Computed values

* BaCuSeF (space group P4/nmm): PBE+D3 calculated direct gap E_g^dir 1.43 eV; vs measured: band gap = 3.0 eV (298 K, bulk sample, undoped)
* Ti3CoIr2 (space group P4/mmm): r2SCAN (ρλ)_max (worst transport axis) 14.2 ×10⁻¹⁶ Ω m², spin polarization of the current -4 %
* Ba7Zr(BO3)6 (space group R-3, rhombohedral), B-site vacancy: r2SCAN with HSE06 band edges FWHM at 300 K of the luminescence from electron capture by a centre of charge -2 0.63 eV
* Hf3Pt electrode on amorphous SiO2: r2SCAN with HSE06 band edges (remark: a learned potential made the glass; doubtful) p-SBH 5.54 eV
* MoPt2Ag (space group P4/mmm, tetragonal): r2SCAN (V_xx − V_yy)/V_zz at the Mo site 0.00, Ag-site V_zz 2.02 ×10²¹ V/m², (V_xx − V_yy)/V_zz at the Ag site 0.00
* NiMn2O4 (space group Imma): r2SCAN+U mean atoms-in-molecules (AIM) basin volume for Ni 8.7 Å^3, mean atoms-in-molecules (AIM) basin volume for Mn 9.2 Å^3, mean atoms-in-molecules (AIM) basin volume for O 11.8 Å^3
* Ir3Zn5 (space group I4/mmm, tetragonal): r2SCAN G 67.1 GPa, Young's modulus E 181 GPa, Poisson coefficient 0.35, crystal density 13.8 g/cc, K 195 GPa, A_U 2.6
* La5P4S (space group I4/mmm, tetragonal): r2SCAN+rVV10 G 48.1 GPa, Young's modulus E 120 GPa, Poisson coefficient 0.25, crystal density 5.20 g/cc, K 80.2 GPa, A_U 0.83